DFT results

Q: What does r2SCAN+U give for trigonal Ti2SnO6 (titanium tin oxide) (P-31m)?
A: The unit-cell volume (9 atoms) is 97.02 Å³ and the volume per atom is 10.78 Å³.